DFT results

trigonal YSiTe3 (space group P-31m, No. 162) by HSE06+D3 -> theoretical smallest direct band-gap energy E_g,dir 1.57 eV, theoretical SOC-corrected band gap 0.87 eV, D_calc 5.40 g/cm^3, energy relative to competing phases 14 meV per atom